* C5Br8F4N2O (#15): rVV10 volume of the unit cell 1553 Å³, number of formula units Z 4
* Mg2TiSiO6 (R3): MACE-MPA-0 (machine-learned potential) conventional cell volume (hexagonal axes, 30 atoms) 293.8 Å³
* LuZr3 (#123): r2SCAN+SOC unit cell volume 98.42 Å³, number of formula units Z 1
* L12 Au3Cu: PET-OMAD-S (machine-learned potential) unit cell volume (4 atoms) 62.54 Å³
* Li8CrO6 (P63cm): r2SCANh conventional cell volume 275.4 Å³, number of formula units Z 2, volume per atom 9.180 Å³
* La3MgAlTe7 (#173): r2SCAN+rVV10 volume of the unit cell 764.4 Å³, number of atoms in the cell 24
* KAuZn3 (I4mm): DFT-r2SCAN unit-cell volume 213.6 Å³, number of formula units Z 2, volume per atom 21.36 Å³
* Ti (P6/mmm): DFT-PBEsol unit-cell volume (3 atoms) 49.64 Å³
* ordered Cd0.75Zn0.25S0.75Te0.25 (#160): r2SCAN+rVV10 unit cell volume (hexagonal axes) 615.3 Å³, number of atoms in the cell 24
* CdHg2Se3 (#21): MACE-MPA-0 (machine-learned potential) volume of the unit cell (Z = 4) 740.3 Å³, volume per atom 30.84 Å³
* potassium phosphide (#225): PET-MAD-S 1.6 (machine-learned potential) cell volume (16 atoms) 489.6 Å³, volume per atom 30.60 Å³
* Cs3Li2Cl5 (Imm2): AM05 unit cell volume 598.6 Å³, number of atoms in the cell 20
* InGa4AlP6 (#156): DFT-PBE volume of the conventional unit cell 261.0 Å³, number of formula units Z 1
* HfOsN4 (#63): r2SCAN+rVV10 cell volume (Z = 4) 338.6 Å³, volume per atom 14.11 Å³
* Ba3Pd4Zn4 (I-43m): DFT-PBEsol unit cell volume (22 atoms) 497.8 Å³
* Ni10ZnP3 (#164): DFT-r2SCAN conventional cell volume 460.7 Å³, number of formula units Z 3, volume per atom 10.97 Å³
* Sn2PbSiO8 (#65): DFT-PBEsol unit cell volume (Z = 2) 273.5 Å³, volume per atom 11.40 Å³
* CuIn (#191): PET-OMAD-S (machine-learned potential) volume of the conventional unit cell (Z = 3) 108.1 Å³
* Ag8OF3 (#164): DFT-r2SCAN unit cell volume (Z = 1) 176.3 Å³, volume per atom 14.70 Å³
* NbWO4 (#164): rev-vdW-DF2 volume of the unit cell 143.2 Å³, number of formula units Z 2
* GaAl2P2As (#119): DFT-PBEsol unit cell volume (Z = 2) 253.4 Å³, volume per atom 21.12 Å³
* ZrCuIn (F-43m): DFT-r2SCAN cell volume V 238.4 Å³, number of atoms in the cell 12, volume per atom 19.87 Å³
* YIn2 (#141): DFT-r2SCAN cell volume V 610.1 Å³, number of formula units Z 8
* YAl6BN8 (#156): DFT-r2SCAN unit cell volume (16 atoms) 171.2 Å³
* BiInP2S6 (#146): DFT-r2SCAN unit cell volume (hexagonal axes, Z = 3) 800.7 Å³
* Cd3ZnSe4 (Cmmm): AM05 unit-cell volume 344.8 Å³, number of formula units Z 2, volume per atom 21.55 Å³
* Sr2CuSe (#156): DFT-r2SCAN unit-cell volume 249.3 Å³, number of atoms in the cell 8
* Ge3SiO8 (#71): r2SCAN+rVV10 unit cell volume 215.2 Å³, number of formula units Z 2
* InNiSn (#129): DFT-PBEsol cell volume 114.3 Å³, number of atoms in the cell 6
* Zr5Sn3 (P63/mcm): LAK cell volume (16 atoms) 380.2 Å³
* TiSnWO7 (#14): r2SCAN+rVV10 volume of the conventional unit cell 454.0 Å³, number of formula units Z 4
* ordered In0.25Ga0.75Te (#160): HSE06+D3 conventional cell volume (hexagonal axes) 774.8 Å³, number of atoms in the cell 24